Calculated properties

1. Zr3Si3N8 (P-6): PBEsol conventional cell volume (14 atoms) 189.1 Å³
2. ZrAuGa (F-43m): N12 conventional cell volume 241.3 Å³, number of atoms in the cell 12